DFT results

At the r2SCAN level, Ca3SbO [Pm-3m, No. 221] shows a net magnetic moment of 0.00 μB/formula unit.
According to r2SCAN, NdAuGa3 [I4mm] (remark: 4f moments left out) has a total magnetic moment per formula unit of 0.00 μB.